DFT results

Compound  Space group  System  Functional  CBM effective mass [m0]
AuAlO$_2$  Pna2$_1$, #33  using the AgAlO$_2$ cell parameters  TM  0.75
Sr$_2$MoO$_5$  C2/m, #12  -  DFT (r2SCAN)  8.90
Ga2TeSe  P63mc  -  rev-vdW-DF2  0.09
Mg2SnSiN4  I-42m  at 1.5 GPa  TPSS  0.22
C11H12F2N4O3  P21  -  r2SCAN+rVV10  9.00
Tl2MnBr3Cl  Immm  -  r2SCAN+U+rVV10  0.54
Y$_4$Te$_2$SeS$_4$  C2/m, #12  -  r2SCAN+rVV10  0.58
Cs$_2$KMg$_2$H$_7$  I4/mmm, #139  -  DFT (r2SCAN)  1.00
PbSn2Br6  R-3m  -  r2SCAN+rVV10  0.50
Rb$_5$AgO$_2$Se  P4/mmm, #123  -  DFT (r2SCAN)  0.58
PuTcF$_7$  P2$_1$, #4  -  DFT (r2SCAN)  5.10
Ga4PAs2Sb  P-4m2  -  hybrid DFT (HSE06)  0.07